Task: estimate the r²SCAN result for CaRuF6 in R-3.
Answer: E_above_hull 0.0 meV/atom, cohesion energy 4.55 eV/atom and density 3.54 g/cc

Task: estimate the r2SCAN+U result for monoclinic La<sub>2</sub>CuFeO<sub>6</sub> in P2<sub>1</sub>/c, #14.
Answer: E_above_hull 0.0 meV/atom and density 6.91 g/cc

Q: What does r2SCAN+rVV10 give for trigonal LiAgOsBr<sub>6</sub> in P-31c, #163?
A: The E_above_hull is 22 meV/atom, the cohesion energy is 3.06 eV/atom, the density is 5.73 g/cc and the SOC-corrected formation energy is -0.589 eV/atom.

Task: estimate the r²SCAN result for cubic Tl<sub>3</sub>(SeO<sub>4</sub>)F in P-43m, #215.
Answer: E_above_hull 30 meV/atom, cohesion energy 3.43 eV/atom, density 6.99 g/cc and SOC-corrected formation energy -1.033 eV/atom

Task: estimate the r²SCAN result for triclinic LuMoO<sub>4</sub>Br in P-1, #2.
Answer: E_above_hull 0.0 meV/atom, cohesion energy 5.83 eV/atom and density 5.72 g/cc

Task: estimate the r²SCAN result for triclinic NbAsO<sub>4</sub> in P-1, #2.
Answer: E_above_hull 19 meV/atom, cohesion energy 5.64 eV/atom and density 4.65 g/cc

Task: estimate the r²SCAN result for wurtzite GeSi in P63mc.
Answer: E_above_hull 28 meV/atom, cohesion energy 4.25 eV/atom and density 3.93 g/cc

Task: estimate the r2SCAN+rVV10 result for orthorhombic Ca<sub>2</sub>ZrSe<sub>4</sub> in Pbam, #55.
Answer: E_above_hull 53 meV/atom, cohesion energy 4.99 eV/atom and density 4.50 g/cc

Task: estimate the r2SCAN+rVV10 result for monoclinic Zn<sub>2</sub>(O<sub>2</sub>)F<sub>4</sub> in C2/m, #12.
Answer: E_above_hull 76 meV/atom, cohesion energy 3.48 eV/atom and density 3.89 g/cc

Task: estimate the r2SCAN+U+rVV10 result for rhombohedral Rb<sub>2</sub>TlFeCl<sub>6</sub> in R-3m, #166.
Answer: E_above_hull 42 meV/atom, density 3.48 g/cc and SOC-corrected formation energy -1.548 eV/atom

Task: estimate the r2SCAN+rVV10 result for orthorhombic KTl<sub>2</sub>AuO<sub>2</sub> in Pnnm, #58.
Answer: E_above_hull 96 meV/atom, cohesion energy 3.30 eV/atom, density 8.41 g/cc and SOC-corrected formation energy -0.735 eV/atom

Task: estimate the r²SCAN result for orthorhombic MgThN<sub>2</sub> in Pnma, #62.
Answer: E_above_hull 0.0 meV/atom, cohesion energy 5.77 eV/atom, density 8.50 g/cc and SOC-corrected formation energy -1.461 eV/atom

Task: estimate the r2SCAN+U+rVV10 result for monoclinic K<sub>3</sub>Na<sub>3</sub>CuBr<sub>8</sub> in C2/m, #12.
Answer: E_above_hull 45 meV/atom and density 3.22 g/cc

Q: What does r2SCAN+U give for DyNi(SO4)(OH)3 in Pnma (remark: 4f levels left out)?
A: The E_above_hull is 0.0 meV/atom, the density is 4.73 g/cc and the non-4f contribution to the total magnetic moment is 0.00 μB per formula unit.

Task: estimate the r2SCAN+rVV10 result for triclinic C<sub>6</sub>H<sub>10</sub>CuN<sub>2</sub>O<sub>6</sub>S in P-1, #2.
Answer: E_above_hull 202 meV/atom, cohesion energy 4.54 eV/atom and density 1.96 g/cc

Task: estimate the r2SCAN+rVV10 result for Cd2Sn2AsP3 in C2.
Answer: E_above_hull 2 meV/atom, cohesion energy 3.08 eV/atom, density 5.06 g/cc and SOC-corrected formation energy -0.164 eV/atom